At the r2SCAN+U level, CoFeAlO4 (space group P4122) shows a single-axis rms displacement u_rms (Co, 0 K) of 0.039 Å, a single-axis rms displacement u_rms (Fe, 0 K) of 0.038 Å, a single-axis rms displacement u_rms (Al, 0 K) of 0.043 Å and a single-axis rms displacement u_rms (O, 0 K) of 0.050 Å.